Computed values

Crystal & Space group & Functional & Result & expt. \\
\hline
tetragonal Zr$_2$NiCu$_3$Si$_4$ & P$\bar{4}$m2 & r2SCAN & energy above hull 0.0 meV/atom; cohesive energy 5.25 eV/atom; states at Fermi level 0.24 per eV per atom; unenhanced Sommerfeld coefficient 5.6 mJ/(mol K²); density 6.43 g/cm³ & - \\
orthorhombic SrPdGa$_3$ & Cmcm & r2SCAN & energy above hull 0.0 meV/atom; cohesive energy 3.54 eV/atom; states at Fermi level 0.27 per eV per atom; unenhanced Sommerfeld coefficient 3.15 mJ/(mol K²); density 6.65 g/cm³ & - \\
orthorhombic Mg$_5$Rh$_2$ & Ibam & r2SCAN & energy above hull 49 meV/atom; cohesive energy 3.11 eV/atom; states at Fermi level 0.37 per eV per atom; unenhanced Sommerfeld coefficient 6.16 mJ/(mol K²); density 4.39 g/cm³ & - \\
orthorhombic Mg$_6$Ga$_5$Al & Immm & r2SCAN & energy above hull 50 meV/atom; cohesive energy 2.44 eV/atom; states at Fermi level 0.31 per eV per atom; unenhanced Sommerfeld coefficient 8.9 mJ/(mol K²); density 3.91 g/cm³ & - \\
YNiSn & P-62m & r2SCAN & energy above hull 25 meV/atom; cohesive energy 4.69 eV/atom; states at Fermi level 0.36 per eV per atom; unenhanced Sommerfeld coefficient 2.52 mJ/(mol K²); density 7.43 g/cm³; formation energy with spin-orbit coupling -0.683 eV/atom & - \\
orthorhombic Hf$_2$ZrCo & Cmcm & r2SCAN & energy above hull 68 meV/atom; cohesive energy 5.93 eV/atom; states at Fermi level 1.10 per eV per atom; unenhanced Sommerfeld coefficient 10.32 mJ/(mol K²); density 10.82 g/cm³; formation energy with spin-orbit coupling -0.156 eV/atom & - \\
orthorhombic V$_2$C & - & r2SCAN & energy above hull 9 meV/atom; cohesive energy 6.22 eV/atom; states at Fermi level 0.46 per eV per atom; unenhanced Sommerfeld coefficient 3.27 mJ/(mol K²); density 5.84 g/cm³ & V2C (phase not stated): density 5.75 g/cm³ (specific gravity); VC0.5 (alloy, orthorhombic, Pbcn): Sommerfeld coefficient 2.27 mJ/(mol K²) \\
cubic Ba$_2$InRhO$_6$ & Fm$\bar{3}$m & r2SCAN & energy above hull 8 meV/atom; cohesive energy 4.91 eV/atom; states at Fermi level 0.41 per eV per atom; unenhanced Sommerfeld coefficient 9.7 mJ/(mol K²); density 7.07 g/cm³ & - \\
rock salt NbN & - & r2SCAN & energy above hull 231 meV/atom; cohesive energy 6.72 eV/atom; states at Fermi level 0.43 per eV per atom; unenhanced Sommerfeld coefficient 2.02 mJ/(mol K²); density 8.27 g/cm³ & cohesive energy 7.49 eV per atom (NaCl type), density 8.47 g/cm³ (cubic, 298 K); NbN (phase not stated): Sommerfeld coefficient 2.6 mJ/(mol K²) (low-temperature specific heat) \\
TiZnIn & P63/mmc & r2SCAN & energy above hull 99 meV/atom; cohesive energy 3.03 eV/atom; states at Fermi level 0.26 per eV per atom; unenhanced Sommerfeld coefficient 1.86 mJ/(mol K²); density 7.15 g/cm³ & - \\
trigonal CsAcAu$_2$Sb$_2$ & P$\bar{3}$m1 & r2SCAN+rVV10 & energy above hull 0.0 meV/atom; cohesive energy 3.84 eV/atom; states at Fermi level 0.12 per eV per atom; unenhanced Sommerfeld coefficient 1.74 mJ/(mol K²); density 8.51 g/cm³; formation energy with spin-orbit coupling -0.865 eV/atom & - \\
trigonal HfZrN & P3m1 & r2SCAN & energy above hull 20 meV/atom; cohesive energy 6.96 eV/atom; states at Fermi level 0.82 per eV per atom; unenhanced Sommerfeld coefficient 5.76 mJ/(mol K²); density 9.85 g/cm³; formation energy with spin-orbit coupling -1.352 eV/atom & - \\
tetragonal Ni$_8$Au & I4/mmm & r2SCAN & energy above hull 59 meV/atom; cohesive energy 4.46 eV/atom; states at Fermi level 1.28 per eV per atom; unenhanced Sommerfeld coefficient 27.09 mJ/(mol K²); density 10.86 g/cm³; formation energy with spin-orbit coupling 0.050 eV/atom & - \\
tetragonal ScTiCoRh & P4mm & r2SCAN & energy above hull 76 meV/atom; cohesive energy 5.39 eV/atom; states at Fermi level 0.43 per eV per atom; unenhanced Sommerfeld coefficient 4.08 mJ/(mol K²); density 7.01 g/cm³ & - \\
K2CrZr2S6 & C2/m & r2SCAN & energy above hull 19 meV/atom; cohesive energy 4.74 eV/atom; states at Fermi level 0.34 per eV per atom; unenhanced Sommerfeld coefficient 8.7 mJ/(mol K²); density 3.22 g/cm³ & - \\
hexagonal HfZrBiAs & P6$_3$mc & r2SCAN & energy above hull 0.0 meV/atom; cohesive energy 5.15 eV/atom; states at Fermi level 0.26 per eV per atom; unenhanced Sommerfeld coefficient 2.44 mJ/(mol K²); density 10.09 g/cm³; formation energy with spin-orbit coupling -0.841 eV/atom & - \\